DFT results

Zn2Sc2O5 in R3m by r²SCAN+U, scaled to measurement → energy of Mn²⁺'s emission from r2SCAN+U 2.03 eV
MgZn4S5 in I-4m2 by r²SCAN+U, scaled to measurement → energy of Mn²⁺'s emission from r2SCAN+U 2.20 eV